CoPt6W (Fmmm, #69) (in the unit cell of WCoNi6) was studied in PBEsol+DMFT, where its electronic heat capacity coefficient γ equals 15.592 mJ/(mol K²).